With r²SCAN+U+rVV10, we obtain for NiAg2Cs3Cl9 in P-3m1 an energy above hull (E_hull) of 40 meV per atom, a total density of states (TDOS) at EF of 0.27 per eV per atom, an unrenormalised electronic heat capacity coefficient of 9.4 mJ/(mol K²) and a crystallographic density Dx of 4.28 g/cm³.
Calculations on Pt2Mg3Sr2 in C2/m with r2SCAN yield an energy above hull (E_hull) of 27 meV per atom, a cohesive energy Ec of 3.55 eV/atom, a total density of states (TDOS) at EF of 0.45 per eV per atom, an unrenormalised electronic heat capacity coefficient of 7.42 mJ/(mol K²), a crystallographic density Dx of 6.18 g/cm³ and a SOC-corrected formation energy of -0.656 eV/atom.
With r2SCAN, we obtain for HgHf2 in I4/mmm a CV at 50 K of 40.8 J/(mol K), a CV at 100 K of 62.4 J/(mol K), a CV at 200 K of 71.4 J/(mol K), a CV at 298 K of 73.2 J/(mol K), a CV at 600 K of 74.4 J/(mol K) and a CV at 1000 K of 74.7 J/(mol K).
With r2SCAN, we obtain for Nb4AuAl in Cmmm an energy above hull (E_hull) of 16 meV per atom, a cohesive energy Ec of 5.70 eV/atom, a total density of states (TDOS) at EF of 0.77 per eV per atom, an unrenormalised electronic heat capacity coefficient of 10.86 mJ/(mol K²), a crystallographic density Dx of 9.48 g/cm³ and a SOC-corrected formation energy of -0.258 eV/atom.
Calculations on Sr3Cu2Zn4 in C2/m with r2SCAN yield an energy above hull (E_hull) of 44 meV per atom, a cohesive energy Ec of 2.27 eV/atom, a total density of states (TDOS) at EF of 0.66 per eV per atom, an unrenormalised electronic heat capacity coefficient of 13.95 mJ/(mol K²) and a crystallographic density Dx of 5.07 g/cm³.
Calculations on melt-quenched amorphous germanium-antimony-sulfur (19 at.% Ge, 49 at.% Sb and 32 at.% S) with r²SCAN+rVV10 (remark: a learned potential made the glass) yield a vibrational entropy at 300 K of 4.74 k_B per atom and an energy of zero-point motion of 28.7 meV per atom.
With r2SCAN, we obtain for Zn2NiTi in F-43m an energy above hull (E_hull) of 22 meV per atom, a cohesive energy Ec of 3.38 eV/atom, a total density of states (TDOS) at EF of 0.42 per eV per atom, an unrenormalised electronic heat capacity coefficient of 3.96 mJ/(mol K²) and a crystallographic density Dx of 7.51 g/cm³.
With r²SCAN+rVV10, we obtain for amorphous Pb50Zr50 oxide (remark: a learned potential made the glass) a vibrational entropy at 300 K of 3.13 k_B per atom and an energy of zero-point motion of 55.2 meV per atom.
Calculations on Sn2NbSSe5 in P3m1 (external pressure of 3 GPa) with PBEsol+DMFT yield a linear specific heat coefficient γ of 7.992 mJ/(mol K²).
With r²SCAN, harmonic, at constant volume, we obtain for PdSi12As6 in R-3 (element: Pd) a constant-volume heat capacity at 298 K (r2SCAN, harmonic approximation) of 403 J/(mol K).
Calculations on Cd3MgTe4 in I-42m with PET-OMAD-S (machine-learned potential) yield a lowest optical phonon frequency at Γ (imaginary shown as negative) of 35.07 1/cm, a linear CTE α_avg (300 K) of 5.685 ppm/K, an overall Grueneisen parameter (T = 300 K) of 0.554, a constant-pressure heat capacity at 300 K of 193.68 J/(mol K) and an entropy at 298.15 K of 367.04 J/(mol K).
With r2SCAN, we obtain for D019 Ir3Mo a CV at 50 K of 23.6 J/(mol K), a CV at 100 K of 63.6 J/(mol K), a CV at 200 K of 88.4 J/(mol K), a CV at 298 K of 94.4 J/(mol K), a CV at 600 K of 98.4 J/(mol K) and a CV at 1000 K of 99.2 J/(mol K).
Calculations on AlNi12As3 in P4/mmm with PBEsol+DMFT yield a linear specific heat coefficient γ of 28.50 mJ/(mol K²).
With r2SCAN, we obtain for Pd2P in Fm-3m an energy above hull (E_hull) of 73 meV per atom, a cohesive energy Ec of 4.30 eV/atom, a total density of states (TDOS) at EF of 0.62 per eV per atom, an unrenormalised electronic heat capacity coefficient of 4.38 mJ/(mol K²) and a crystallographic density Dx of 8.79 g/cm³.
With r2SCAN, we obtain for Nb3B2 in P4/mbm a CV at 50 K of 7.5 J/(mol K), a CV at 100 K of 36.5 J/(mol K), a CV at 200 K of 77.5 J/(mol K), a CV at 298 K of 97.5 J/(mol K), a CV at 600 K of 116.5 J/(mol K) and a CV at 1000 K of 121.5 J/(mol K).
With r2SCAN, we obtain for AlRh4Mg2Si in P4/mmm an energy above hull (E_hull) of 0.0 meV per atom, a cohesive energy Ec of 5.06 eV/atom, a total density of states (TDOS) at EF of 0.18 per eV per atom, an unrenormalised electronic heat capacity coefficient of 3.44 mJ/(mol K²) and a crystallographic density Dx of 7.96 g/cm³.